Calculated properties

Calculations on GaAl2PSb2 in Cm with PET-OMAD-S (machine-learned potential) yield a lowest optical-branch frequency at the BZ center (negative for an imaginary mode) of 59.69 cm⁻¹, an orientation-averaged linear thermal expansion coefficient α_L(300 K) of 4.236 ppm/K, a mode-averaged Grüneisen parameter at T = 300 K of 0.511, an isobaric heat capacity at 300 K of 135.60 J/(mol K) and a S(298.15 K) of 191.04 J/(mol K).
With PBEsol, we obtain for ScAg2Al in Fm-3m a lowest optical-branch frequency at the BZ center (negative for an imaginary mode) of 99.07 cm⁻¹, an orientation-averaged linear thermal expansion coefficient α_L(300 K) of 14.76 ppm/K, a mode-averaged Grüneisen parameter at T = 300 K of 2.063, an isobaric heat capacity at 300 K of 98.28 J/(mol K) and a S(298.15 K) of 150.16 J/(mol K).
With PET-OMAD-S (machine-learned potential), we obtain for Cu3Au-type ScPt3 a lowest optical-branch frequency at the BZ center (negative for an imaginary mode) of 127.2 cm⁻¹, an orientation-averaged linear thermal expansion coefficient α_L(300 K) of 11.24 ppm/K, a mode-averaged Grüneisen parameter at T = 300 K of 2.645, an isobaric heat capacity at 300 K of 97.72 J/(mol K) and a S(298.15 K) of 143.64 J/(mol K).
Calculations on LuTl3 in Pm-3m with PBEsol yield a lowest optical-branch frequency at the BZ center (negative for an imaginary mode) of 58.77 cm⁻¹, an orientation-averaged linear thermal expansion coefficient α_L(300 K) of 21.60 ppm/K, a mode-averaged Grüneisen parameter at T = 300 K of 2.200, an isobaric heat capacity at 300 K of 104.52 J/(mol K) and a S(298.15 K) of 221.76 J/(mol K).
With PBEsol, we obtain for KNbS2 in P63/mmc a lowest optical-branch frequency at the BZ center (negative for an imaginary mode) of 52.88 cm⁻¹, an orientation-averaged linear thermal expansion coefficient α_L(300 K) of 10.08 ppm/K, a basal-plane linear expansion coefficient α_⊥ at 300 K of 8.036 ppm/K, an α_c at 300 K of 14.18 ppm/K, a mode-averaged Grüneisen parameter at T = 300 K of 1.260 and an isobaric heat capacity at 300 K of 89.64 J/(mol K).
With PET-OMAD-S (machine-learned potential), we obtain for tetragonal HfH2 a lowest optical-branch frequency at the BZ center (negative for an imaginary mode) of 1102 cm⁻¹, an orientation-averaged linear thermal expansion coefficient α_L(300 K) of 4.601 ppm/K, a mode-averaged Grüneisen parameter at T = 300 K of 1.084, an isobaric heat capacity at 300 K of 30.00 J/(mol K) and a S(298.15 K) of 41.94 J/(mol K).
With PET-OMAD-S (machine-learned potential), we obtain for A15 Mo3Ga in Pm-3n a lowest optical-branch frequency at the BZ center (negative for an imaginary mode) of 146.0 cm⁻¹, an orientation-averaged linear thermal expansion coefficient α_L(300 K) of 6.489 ppm/K, a mode-averaged Grüneisen parameter at T = 300 K of 1.735, an isobaric heat capacity at 300 K of 93.32 J/(mol K) and a S(298.15 K) of 113.08 J/(mol K).
With PET-OMAD-S (machine-learned potential), we obtain for ullmannite NiSbS a lowest optical-branch frequency at the BZ center (negative for an imaginary mode) of 88.94 cm⁻¹, an orientation-averaged linear thermal expansion coefficient α_L(300 K) of 11.09 ppm/K, a mode-averaged Grüneisen parameter at T = 300 K of 1.570, an isobaric heat capacity at 300 K of 70.35 J/(mol K) and a S(298.15 K) of 90.30 J/(mol K). Experimentally, NiSbS (P213) has a linear thermal expansion coefficient of 11.12 10⁻⁶/K (ullmannite, 313 K).
Calculations on corundum-type Ga2O3 (at 12 GPa) with PET-OMAD-S (machine-learned potential) yield a lowest optical-branch frequency at the BZ center (negative for an imaginary mode) of 162.0 cm⁻¹, an orientation-averaged linear thermal expansion coefficient α_L(300 K) of 6.174 ppm/K, a mode-averaged Grüneisen parameter at T = 300 K of 1.499, an isobaric heat capacity at 300 K of 91.45 J/(mol K) and a S(298.15 K) of 78.20 J/(mol K). In the lab, Ga2O3 (monoclinic, C2/m) at ambient pressure shows a heat capacity of 92.11 J/(mol K) (298 K). In the lab, Ga2O3 (α (corundum), R-3c) at ambient pressure shows a linear thermal expansion coefficient of 11 10⁻⁶/K (powder, along c). In the lab, Ga2O3 (β, monoclinic, C2/m) at ambient pressure shows a standard entropy of 85 J/(mol K).
Calculations on AlB2-type ScB2 with PET-OMAD-S (machine-learned potential) yield a lowest optical-branch frequency at the BZ center (negative for an imaginary mode) of 414.2 cm⁻¹, an orientation-averaged linear thermal expansion coefficient α_L(300 K) of 5.625 ppm/K, a basal-plane linear expansion coefficient α_⊥ at 300 K of 1.701 ppm/K, an α_c at 300 K of 13.47 ppm/K, a mode-averaged Grüneisen parameter at T = 300 K of 1.070 and an isobaric heat capacity at 300 K of 49.47 J/(mol K). When ScB2 (P6/mmm) is measured, the linear thermal expansion coefficient is 7.1 10⁻⁶/K (293 to 873 K, average over directions) and the linear thermal expansion coefficient is 7.6 10⁻⁶/K (AlB2 type, along c, 293 to 873 K, X-ray diffraction).
Calculations on CaNi2As2 in I4/mmm with PET-OMAD-S (machine-learned potential) yield a lowest optical-branch frequency at the BZ center (negative for an imaginary mode) of 39.90 cm⁻¹, an orientation-averaged linear thermal expansion coefficient α_L(300 K) of 20.64 ppm/K, a mode-averaged Grüneisen parameter at T = 300 K of 2.363, an isobaric heat capacity at 300 K of 122.50 J/(mol K) and a S(298.15 K) of 176.20 J/(mol K).
With PBEsol, we obtain for L12 Pt3In in Pm-3m a lowest optical-branch frequency at the BZ center (negative for an imaginary mode) of 103.2 cm⁻¹, an orientation-averaged linear thermal expansion coefficient α_L(300 K) of 10.09 ppm/K, a mode-averaged Grüneisen parameter at T = 300 K of 2.696, an isobaric heat capacity at 300 K of 101.20 J/(mol K) and a S(298.15 K) of 165.00 J/(mol K).